Computed values

Task: estimate the r2SCAN + spin-orbit coupling result for Cu2HgSe4Sn in Pmn21, #31 (remark: The undoped crystal's own electrons and holes change the coefficient by 10 μV/K or more up to 10¹⁹ per cm³ at 300 K, up to 10²⁰ at 600 K and up to 10²⁰ at 900 K, and the second set's often at heavier doping and lower temperature too. Those values, of which some even have their sign reversed, hang on the gap, and on giving electrons and holes the same relaxation time. r2SCAN can close a real gap).
Answer: intrinsic σ/τ at room temperature 0.79 ×10¹⁸ per Ω m s, intrinsic σ/τ at 600 K 2.1 ×10¹⁸ per Ω m s and intrinsic σ/τ at 900 K 3.8 ×10¹⁸ per Ω m s

Task: estimate the r²SCAN result for B3KO9Zn4 in P2/c, #13.
Answer: ΔHf -2.13 eV per atom